- amorphous SiO2/largely crystalline HfO2 with an oxide layer whose cations are 75% Mo and 25% Ti: r2SCAN (remark: a learned potential made the glass) added thickness 4.051 Å